Simulation summary

orthorhombic CoO2 (space group Pnma, no. 62) by r²SCAN+rVV10 => calculated band gap 0.0 eV